SevenNet-l3i5 (machine-learned potential) predicts that WCu₄Al₃ (I4/mmm) has a unit cell volume (16 atoms) of 213.8 Å³ and a volume per atom of 13.36 Å³.

r2SCAN meta-GGA gives GdLu₂H₃O₃ (Pnma) a unit cell volume of 434.5 Å³, a number of atoms in the cell of 36 and a volume per atom of 12.07 Å³.

r2SCAN meta-GGA predicts that V₆OsSi (Pm-3) has a unit cell volume of 105.0 Å³ and a number of atoms in the cell of 8.

GGA-PBEsol predicts that LuPtGe3 (I4mm) has a unit cell volume of 188.5 Å³ and a number of formula units Z of 2.

PET-OMAD-S (machine-learned potential) gives BaGeTe₃ (P-1) a unit cell volume (Z = 2) of 357.1 Å³ and a volume per atom of 35.71 Å³.

MACE-MPA-0 (machine-learned potential) predicts that Pb₆ZnTe₇ (R-3m) has a unit cell volume (hexagonal axes, 42 atoms) of 1411 Å³ and a volume per atom of 33.60 Å³.

r2SCAN+D4 predicts that Cu₆MgAl (P-6m2) has a unit cell volume of 98.20 Å³ and a number of atoms in the cell of 8.

GGA-PBE gives PrCoGa₃ (C2/m) a unit cell volume of 374.4 Å³ and a number of formula units Z of 4.

GGA-PBEsol predicts that AgLiIn2Se4 (I-4) has a unit cell volume of 424.6 Å³ and a number of atoms in the cell of 16.

r2SCAN meta-GGA predicts that YNi₂Ga₂ (I4/mmm) has a unit cell volume (Z = 2) of 161.4 Å³.

r2SCAN meta-GGA gives Hf₂InB₂ (P-6m2) a unit cell volume (Z = 1) of 73.70 Å³.

r2SCAN meta-GGA gives Cu₅NiSe₈ (F-43m) a unit cell volume of 1057 Å³ and a number of atoms in the cell of 56.

PET-MAD-S 1.6 (machine-learned potential) gives In2Au4SbBi (Cccm) a unit cell volume of 753.4 Å³ and a number of formula units Z of 4.

SevenNet-l3i5 (machine-learned potential) predicts that SnGeSeTe (Amm2) has a unit cell volume (24 atoms) of 677.9 Å³.

PET-OMat-S (machine-learned potential) gives Li4As3PSe8 (Cm) a unit cell volume (32 atoms) of 717.5 Å³ and a volume per atom of 22.42 Å³.

r2SCAN+rVV10 predicts that NbI (P63/m) has a unit cell volume (Z = 6) of 376.9 Å³.